Computed values

Q: What does r2SCAN give for ErSi in Cmcm, orthorhombic?
A: The energy liberated by reaction with solid Al is 0.29 eV per Al atom and the weight gain in the first step of aluminum uptake is 4.6 %.